cubic Cu4RhY [F-43m, no. 216] by DFT (r2SCAN) → unit-cell volume 339.1 Å³, number of formula units Z 4
orthorhombic antimony trifluoride [Ama2, no. 40] by HSE06+D3 → cell volume (16 atoms) 264.2 Å³
tetragonal Al4CMn4 [I4/mmm, no. 139] by DFT (PBE) → volume of the conventional unit cell (Z = 2) 219.4 Å³
monoclinic CdMgS2 [Cm, no. 8] by PET-MAD-S 1.6 (machine-learned potential) → unit cell volume 383.2 Å³, number of formula units Z 4
orthorhombic CNb3Pb [Cmcm, no. 63] by DFT (PBEsol) → cell volume 331.1 Å³, number of formula units Z 4
trigonal tellurium [P3121, no. 152] by DFT (PBEsol) → unit-cell volume (3 atoms) 95.63 Å³, volume per atom 31.88 Å³
orthorhombic CoIr2RuSi8 [Cmmm, no. 65] by MACE-MPA-0 (machine-learned potential) → volume of the conventional unit cell (Z = 2) 356.6 Å³, volume per atom 14.86 Å³
monoclinic Cd3Mn3O8 [C2/m, no. 12] by MACE-MPA-0 (machine-learned potential) → unit-cell volume 359.3 Å³, number of formula units Z 2
trigonal antimony triiodide by r²SCAN+rVV10 → volume of the unit cell (hexagonal axes, 24 atoms) 987.8 Å³
tetragonal AuPtSr2Zn12 [I4/mmm, no. 139] by DFT (PBEsol) → unit cell volume (Z = 2) 600.2 Å³, volume per atom 18.76 Å³
monoclinic BiCd2Na2P [Cm, no. 8] by DFT (r2SCAN) → unit cell volume 307.4 Å³, number of atoms in the cell 12
KAg3Se2 [C2/m] by SevenNet-0 (machine-learned potential) → unit cell volume (Z = 4) 601.9 Å³, volume per atom 25.08 Å³
orthorhombic AlCsSTe [Immm, no. 71] by r²SCAN+rVV10 → volume of the conventional unit cell (Z = 4) 559.8 Å³
orthorhombic Au2Cs3I [Immm, no. 71] by rev-vdW-DF2 → cell volume V (Z = 2) 630.1 Å³
tetragonal Al4InN5 [I-4, no. 82] by DFT (PBEsol) → unit cell volume (20 atoms) 226.3 Å³
MoB-type tungsten monoboride by DFT (r2SCAN) → unit cell volume (Z = 8) 165.9 Å³, volume per atom 10.37 Å³
ZnScInSSe3 [P1] by SevenNet-l3i5 (machine-learned potential) → cell volume V 196.7 Å³, number of atoms in the cell 7
LiIn2P2 [R-3m] by r²SCAN+rVV10 → unit cell volume (hexagonal axes, 30 atoms) 681.9 Å³, volume per atom 22.73 Å³
orthorhombic Li2NaS3 [Amm2, no. 38] by DFT (PBEsol) → unit cell volume (24 atoms) 443.1 Å³
trigonal AgAl [P3m1, no. 156] by DFT (PBE) → volume of the unit cell (Z = 2) 68.62 Å³, volume per atom 17.16 Å³
cubic indium germanate [Fd-3m, no. 227] by PET-MAD-S 1.6 (machine-learned potential) → unit cell volume (88 atoms) 922.6 Å³, volume per atom 10.48 Å³
orthorhombic BCoHf [Pmma, no. 51] by DFT (PBE) → unit cell volume (18 atoms) 213.1 Å³
rhombohedral ClO3Tl [R3m, no. 160] by DFT (LDA) → volume of the unit cell (hexagonal axes) 225.3 Å³, number of atoms in the cell 15
tetragonal Ba2Cl5Cs [I4/mcm, no. 140] by r²SCAN+rVV10 → conventional cell volume 1032 Å³, number of atoms in the cell 32